Simulation summary

| Formula | Symmetry | Functional | Electronic density of states near the Fermi level (within about 0.4 eV) [states/eV per atom] | Spin polarization ratio near the Fermi energy [%] | Largest single-site spin moment (m_max) [μ_B] |
|---|---|---|---|---|---|
| Pd4Co3NiGe4 | I-42m | MS-PBEl | 0.495 | -51.49 | 1.295 |